Simulation summary

With HSE, we obtain for SrTiO3 (R3m, no. 160) an electron effective mass of 0.69 mₑ. As measured, SrTiO3 (Pm-3m) has an electron mass of 1.3 m_e (density-of-states, degenerate n-type, Schottky barrier tunnelling).
Calculations on Co2OF3 (Cmcm, no. 63) with r²SCAN+U yield an electron effective mass of 11.00 mₑ.
Calculations on BaPtBr4 (I-4m2, no. 119) with r²SCAN+rVV10 yield an electron effective mass of 0.76 mₑ.
With r²SCAN+D3(BJ), we obtain for C2H2N4O12 (P21/c, no. 14) (-1.2% biaxial strain in the (010) plane) an electron effective mass of 7.47 mₑ.